[r2SCAN+rVV10] rhombohedral Cs2Ag2MgBr6 in R-3m: energy above hull = 74 meV/atom, cohesive energy = 3.02 eV/atom, density = 4.48 g/cm³
[r²SCAN] orthorhombic Rh2B in Pnma: electrons per atom (filled shells, Rh 4d) = 8.1, band centre from the Fermi level (filled shells, Rh 4d) = -3.15 eV, electrons per atom (filled shells, B 2p) = 2.3, band centre from the Fermi level (filled shells, B 2p) = -4.62 eV
[r²SCAN] C40 CrSi2 in P6_222, (0001) face, top layer CrSi2, then CrSi2, from the bulk band edges: surface electron affinity = 3.55 eV
[r²SCAN] Cu2Te2O5Br2 in P-4, at 300 K: frequency below which heat is carried in 100 nm grains (50%) = 33 cm-1, frequency below which heat is carried in 100 nm grains (90%) = 212 cm-1
[RPA@r2SCAN] MgScNS in P4/mmm: formation energy = -1.56 eV per atom
[r2SCAN+rVV10] TiSi2(010) [Cmcm] on a RuGe(100) substrate (remark: this method failed a lab check: work of separation): work of separation = 3.60 J/m²
[r²SCAN] tetragonal La2Rh4Sn3Ge in P-4m2: field gradient Vzz (La) = 3.27 ×10²¹ V/m², field gradient's asymmetry (La) = 0.33, quadrupole coupling size (La) = 16.3 MHz, highest NQR line (La) = 3.46 MHz, field gradient Vzz (Ge) = -5.97 ×10²¹ V/m², field gradient's asymmetry (Ge) = 0.00
[HSE] chalcopyrite LiInSe2 (remark: doubtful: it includes the strain energy of another functional's geometry): formation energy = -1.02 eV per atom
[r²SCAN] rhombohedral Mg5Ag5Zn2 in R-3m: formation energy = -0.13 eV per atom
[r²SCAN] rhombohedral Mg2Fe3Sn in R-3m: field gradient Vzz (Sn) = -17.4 ×10²¹ V/m², field gradient's asymmetry (Sn) = 0.00
[r2SCAN+rVV10] tetragonal Be(H2PO2)2 in P4_12_12, (001) face, top layer H, then P, from the bulk band edges: surface electron affinity = 0.11 eV
[PBEsol+DMFT] beta-Cr2N in P-31m, at 4 GPa: largest lasting moment of a d shell in the paramagnet = 0.471 μB, largest instantaneous moment of a d shell = 2.059 μB, mass enhancement of the quasiparticles = 1.544